DFT results

compound	symmetry	case	theory	remark	result
In3Ga4P4As3	R3m	-	DFT-r2SCAN	-	energy of formation -0.4 eV per atom
Zr6NbIn5	Cmmm	-	DFT-r2SCAN	-	unscreened plasma energy of free electrons 2.62 eV; least unscreened plasma energy over polarisations 2.26 eV; lowest plasmon 14.61 eV; sunlight absorbed by an opaque piece 44 %; daylight through a 10 nm film 21 %; width of hyperbolic range 0.00 eV
B2S2O9	C2	-	r2SCAN+rVV10	-	gap slope with pressure 23.0 meV/GPa; computed gap slope with log volume -0.67 eV; computed least direct gap slope with log volume -2.23 eV; hydrostatic bulk modulus 29.3 GPa
Na3PuTi2Te6	C2/m	-	r2SCAN+rVV10	-	mean Bader basin volume (Na) 10.0 Å³; mean Bader basin volume (Pu) 22.8 Å³; mean Bader basin volume (Ti) 12.3 Å³; mean Bader basin volume (Te) 44.3 Å³
CdSb2	I4122	temperature: 300	Boltzmann equation in r2SCAN+rVV10	-	mean lattice thermal conductivity at 300 K by the Boltzmann equation in r2SCAN 1.73 W/(m K); lattice thermal conductivity in its worst direction at 300 K by the Boltzmann equation in r2SCAN 1.33 W/(m K); ratio of the best direction's lattice thermal conductivity to the worst's at 300 K by the Boltzmann equation in r2SCAN 1.90; mean width of the phonons, as a share of their frequency, at 300 K by the Boltzmann equation in r2SCAN 3.13 %; share of the lattice thermal conductivity that is tunnelling between modes at 300 K by the Boltzmann equation in r2SCAN 5.15 %
VMoRuPt	Pmmm	-	DFT-r2SCAN	-	electrons per atom (filled shells, V 3d) 3.8; band centre from the Fermi level (filled shells, V 3d) -1.83 eV; electrons per atom (filled shells, Mo 4d) 5.2; band centre from the Fermi level (filled shells, Mo 4d) -2.74 eV; electrons per atom (filled shells, Ru 4d) 7.3; band centre from the Fermi level (filled shells, Ru 4d) -2.73 eV
MgRuO4	P2/c	-	DFT-r2SCAN	-	rms displacement along one axis at 0 K (Mg) 0.051 Å; rms displacement along one axis at 0 K (Ru) 0.031 Å; rms displacement along one axis at 0 K (O) 0.055 Å
SrLaPt2Zn2	P-3m1	-	DFT-r2SCAN	-	resistivity times mean free path along worst axis 18.5 ×10⁻¹⁶ Ω m²
a-Sn33.33O66.67	-	O self-interstitial (O_i), mean across sites, Fermi energy at the valence band edge, with molecular O2 as the reference state	DFT-HSE06	this method failed its lab check; a learned potential made the glass	formation energy (charge +1) -0.33 eV; formation energy (charge 0) 1.14 eV; formation energy (charge -1) 3.52 eV; formation energy (charge -2) 5.08 eV
Ba4AsPI2	P2/m	-	r2SCAN+rVV10	-	mean Bader basin volume (Ba) 30.4 Å³; mean Bader basin volume (As) 47.5 Å³; mean Bader basin volume (P) 45.0 Å³; mean Bader basin volume (I) 55.3 Å³
CsRbLi2S2	P4mm	-	DFT-PBEsol	-	elastic Debye temperature 239.3 K
Ruddlesden–Popper NaNdTiO4	P4/nmm	Zr-for-Nd substitution (Zr_Nd)	r2SCAN with HSE06 band edges	further charges may be stable; The perfect crystal gains by a distortion that a defect or a carrier set off in another calculation, so it is probably unstable at 0 K, and these numbers are for the undistorted form	unpaired electrons outside 4f shells (charge +1) 0.00; unpaired electrons outside 4f shells (charge 0) 1
LaYAu4	C2/m	-	DFT-r2SCAN	-	states at the Fermi level per eV per atom of its element (La 5d) 0.67; states at the Fermi level per eV per atom of its element (La 4f) 0.11; states at the Fermi level per eV per atom of its element (Y 4d) 0.67; states at the Fermi level per eV per atom of its element (Au 5d) 0.043
SrCdSi	P63/mmc	-	DFT-r2SCAN	-	field gradient Vzz (Sr) -0.21 ×10²¹ V/m²; field gradient's asymmetry (Sr) 0.00; quadrupole coupling size (Sr) 1.56 MHz; highest NQR line (Sr) 0.259 MHz; field gradient Vzz (Cd) 23.6 ×10²¹ V/m²; field gradient's asymmetry (Cd) 0.00
AuGaSn	P-1	-	DFT-r2SCAN	-	interband ε2 (3 eV) 16; interband ε2 (5 eV) 4.1
InNb2S4	Imm2	-	DFT-r2SCAN	-	states at the Fermi level 0.36 per eV per atom
Hf2CrMn3	R-3m	-	DFT-r2SCAN	-	magnetisation 0.44 T; spin polarisation at Fermi level 9 %
KLi2Sb	Fm-3m	-	PET-OMat-S (machine-learned potential)	without LO-TO splitting	top optical phonon 241 cm⁻¹
HgScO2	R-3m	-	DFT-PBEsol	-	density 7.94 g/cm³; energy above competing phases 164 meV/atom; states at Fermi level 0.41 per eV per atom
LiGaI4	P21/c	-	r2SCAN+rVV10	-	net moment 0.0 μB per atom
CaZn(CO3)2	R-3	Cl-for-O substitution (Cl_O), under the most favorable growth conditions for the defect	r2SCAN with HSE06 band edges	-	formation energy with Fermi level in mid gap 2.90 eV
Ga(IO3)3	P63	Mg-for-Ga substitution (Mg_Ga), at the chemical potentials of the host's decomposition phases	r2SCAN with HSE06 band edges	-	formation energy with Fermi level at valence band top (charge +1) 0.93 eV; formation energy with Fermi level at valence band top (charge 0) 1.36 eV; formation energy with Fermi level at valence band top (charge -1) 2.69 eV
PbTi3O7	P21/m	O vacancy, site 2e at 0.83 0.25 0.94	DFT-HSE06	further charges may be stable	transition level above valence band (+2/0) 2.64 eV; transition level below conduction band (+2/0) 0.67 eV
LaAgIn5	P4/mmm	-	TM	-	density of states within about 0.4 eV of the Fermi level 0.429 states/eV per atom